## tetragonal Sc2IrO6 (P42/mnm), strontium dopant on a scandium site, 1 out of 8
r2SCAN results
substitution energy E_sub: 4.41 eV

## Rh2O3(II)-type diiron trioxide (Pbcn), cobalt dopant on an iron site, 1 out of 16
r2SCAN results
substitution energy E_sub: 0.61 eV

## hexagonal BaPd3Ga2 (P6/mmm), zinc dopant on a palladium site, 1 out of 18
WC results
remark: doubtful: it includes the strain energy of another functional's geometry
substitution energy E_sub: 1.38 eV

## magnesium metagermanate ilmenite, ruthenium dopant on a germanium site, 1 out of 8
rSCAN results
remark: doubtful: it includes the strain energy of another functional's geometry
substitution energy E_sub: 2.92 eV

## layered perovskite Sr2RuO4 (I4/mmm), K substituting for Sr, 1 in 10
HSE06 results
substitution energy E_sub: 3.37 eV

## Ca6Al2O (C2/m), N substituting for O, 1 in 4
r²SCAN+D3(BJ) results
substitution energy E_sub: 3.40 eV

## atokite (Pd3Sn), yttrium dopant on a tin site, 1 out of 8
r²SCAN+D3(BJ)-ATM results
substitution energy E_sub: -1.34 eV

## Au2Ag3 (I4/mmm), Cd substituting for Ag (next to 8 Ag and 4 Au), 1 in 15
SCAN+rVV10 results
remark: doubtful: it includes the strain energy of another functional's geometry
substitution energy E_sub: -0.29 eV

## cubic spinel trigermanium tetranitride, tantalum dopant on a germanium site (4-fold site), 1 out of 12
r2SCAN results
substitution energy E_sub: -0.67 eV

## body-centered cubic vanadium metal, silver substitutional, 1 out of 54
PBEsol results
remark: doubtful
substitution energy E_sub: 0.57 eV

## hexagonal Sc5Si3 (P63/mcm), zirconium dopant on a scandium site (8-fold site), 1 out of 30
HSE06 results
substitution energy E_sub: 0.10 eV

## tetragonal ordered In0.25Ga0.75 (P4mm), germanium dopant on an indium site, 1 out of 8
PET-OMat-S (machine-learned potential) results
substitution energy E_sub: 0.18 eV

## A15 Nb3Si, cadmium dopant on a niobium site, 1 out of 24
PET-OMAD-S (machine-learned potential) results
substitution energy E_sub: 1.31 eV

## orthorhombic Cd4Hg2S3Se3 (Pmm2), phosphorus dopant on a selenium site (site 1 of 3), 1 out of 6
HSE06 results
remark: doubtful: it includes the strain energy of another functional's geometry
substitution energy E_sub: 2.65 eV

## Ba2Ti13O22 (Cmce), C substituting for O (site 5 of 7), 1 in 44
r2SCAN results
substitution energy E_sub: 4.84 eV

## hexagonal ZrPtGe (P63mc), gallium dopant on a germanium site, 1 out of 12
r²SCAN+SOC results
remark: doubtful: it includes the strain energy of another functional's geometry
substitution energy E_sub: -0.33 eV